1. Pd(111) with an Y2SiO5(11-1) overlayer: r2SCAN+rVV10 (remark: this method missed its lab check) bulk static dielectric constant of the film material along the film normal 11.3, clamped-ion bulk permittivity of the film material in the film thickness direction 3.33
2. Pd(111) with a ferroelectric orthorhombic ZrO2(110) overlayer: r2SCAN+rVV10 (remark: this method missed its lab check) bulk static dielectric constant of the film material along the film normal 24.4, clamped-ion bulk permittivity of the film material in the film thickness direction 5.11
3. WSi2(101) with an YF3(010) overlayer: r2SCAN+rVV10 (remark: this method missed its lab check) bulk static dielectric constant of the film material along the film normal 8.93, clamped-ion bulk permittivity of the film material in the film thickness direction 2.59